Simulation summary

crystal; symmetry; theory; result
CdHg3Te4; P-43m; DFT-r2SCAN; "cell volume V 283.8 Å³; number of atoms in the cell 8"
HfN; P63/mmc; MACE-MPA-0 (machine-learned potential); conventional cell volume (4 atoms) 46.67 Å³
C15 Co2Hf; -; DFT-PBE; "cell volume 326.4 Å³; number of formula units Z 8"
monoclinic MgAgLaSe3; C2/m, monoclinic; r2SCAN+rVV10; unit cell volume (24 atoms) 572.9 Å³
orthorhombic Ga8Zn3Mg3; Immm, orthorhombic; DFT-r2SCAN; "conventional cell volume 488.6 Å³; number of formula units Z 2"
AlF3; P42/mnm; DFT-PBEsol; conventional cell volume (16 atoms) 168.0 Å³
monoclinic Hg2CdMgTe4; Pm, monoclinic; DFT-HSE06; "unit cell volume 279.8 Å³; number of formula units Z 1"
orthorhombic Ru5FeHf6; Immm, orthorhombic; DFT-r2SCAN; "volume of the conventional unit cell 399.8 Å³; number of atoms in the cell 24; volume per atom 16.66 Å³"
rhombohedral NbTiN2; R-3m, rhombohedral; DFT-r2SCAN; volume of the conventional unit cell (hexagonal axes, 12 atoms) 121.2 Å³
ScLiSSe; R3m; DFT-HSE06; unit cell volume (hexagonal axes, Z = 3) 254.2 Å³
triclinic Ca8Si19O40F12; P1, triclinic; DFT-r2SCAN; "unit cell volume 1078 Å³; number of atoms in the cell 79"
tetragonal Ag2Cd2Ca; I4/mmm, tetragonal; DFT-PBEsol; conventional cell volume (10 atoms) 225.2 Å³